Formula; Space group; Case; Theory; Remark; Result
NbPtCu; P-6m2; neutral Cu vacancy, 36-atom cell; hybrid DFT (HSE06); -; density of electronic states g(E) within roughly 0.4 eV on either side of the Fermi level 0.499 states/eV per atom
Ag2MgSnSe4; I-42m; holes; r2SCAN+SOC; The undoped crystal's own electrons and holes change the coefficient by 10 μV/K or more up to 10¹⁸ per cm³ at 600 K and up to 10¹⁹ at 900 K, and the second set's often at heavier doping and lower temperature too. Those values, of which some even have their sign reversed, hang on the gap, and on giving electrons and holes the same relaxation time. r2SCAN usually makes a gap too narrow. HSE06 gives these bands a gap of 0.97 eV; "largest ratio of power factor to scattering time at 300 K 13 ×10¹⁰ W/(m K² s); largest ratio of power factor to scattering time at 600 K 42 ×10¹⁰ W/(m K² s); largest ratio of power factor to scattering time at 900 K 63 ×10¹⁰ W/(m K² s)"
Ge3Te2Se; No. 164; holes; r2SCAN+SOC; The undoped crystal's own electrons and holes change the coefficient by 10 μV/K or more up to 10¹⁸ per cm³ at 300 K, up to 10¹⁹ at 600 K and up to 10²⁰ at 900 K, and the second set's often at heavier doping and lower temperature too. Those values hang on the gap, and on giving electrons and holes the same relaxation time. r2SCAN usually makes a gap too narrow. HSE06 gives these bands a gap of 0.29 eV; maximum S²σ/τ at 300 K for abs(S) ≥ 100 μV/K 4.5 ×10¹⁰ W/(m K² s)
MoReSi; No. 189; -; PET-OMAD-S (machine-learned potential); -; V/N 13.9 Å³/atom
Pd8Se2S; C2/m; -; DFT (r2SCAN); -; "imaginary part of the interband dielectric function at 0.5 eV 64; imaginary part of the interband dielectric function at 0.75 eV 45; imaginary part of the interband dielectric function at 1 eV 41; imaginary part of the interband dielectric function at 1.25 eV 29; imaginary part of the interband dielectric function at 1.5 eV 25; imaginary part of the interband dielectric function at 2 eV 19"
MgTiTeO6; No. 163; electron carriers; r2SCAN+SOC; -; "Seebeck coefficient α for a doping density of 1e+18/cm³ at 300 K -532 uV/K; Seebeck coefficient α for a doping density of 1e+19/cm³ at 300 K -336 uV/K; Seebeck coefficient α for a doping density of 1e+20/cm³ at 300 K -156 uV/K; Seebeck coefficient α for a doping density of 1e+21/cm³ at 300 K -53 uV/K"
Cs3Mo2O7Br; P63/mmc; -; r2SCAN shifted to the HSE06 gap; -; "no(589 nm) 1.89; index of refraction along c at a wavelength of 589 nm 1.81"
La5Ge3; P63/mcm; -; DFT (r2SCAN); -; E_f -0.82 eV/atom
NaFeMo2O8; No. 15; -; r2SCAN+U; -; "ΔE_hull 2 meV/atom; mass per unit volume 3.73 g/cm³"
C13H16AgClN2; P-1; -; r2SCAN+rVV10; -; computed VBM–CBM gap 3.65 eV
Ni9ZnSb2; No. 123; -; DFT (r2SCAN); -; E_f -0.11 eV/atom
Ca2Cu2SbP; No. 187; -; DFT (r2SCAN); -; "reflectance at a wavelength of 450 nm 48 %; reflectance at a wavelength of 550 nm 51 %; reflectance at a wavelength of 633 nm 49 %; reflectance at a wavelength of 650 nm 48 %"
Cu2CdGeSe2S2; No. 5; -; DFT (r2SCAN); -; magnetization M 0.00 μB per atom
Mg11Al6Ti6O32; R-3m; -; hybrid DFT (HSE06); -; V/N 10.3 Å³/atom
Sm3DyHo4; No. 31; paired Dy-on-Sm and Sm-on-Dy antisites, charge: 0; DFT (r2SCAN); -; defect formation energy E_form of a closely spaced antisite pair 0.00 eV
CeNi2Al3; No. 191; -; PBE0; -; E_f -0.68 eV/atom